DFT results

At the r2SCAN meta-GGA level, Zr3SiN2 (P6_3/mmc, #194) shows a cell volume V (12 atoms) of 171.2 Å³.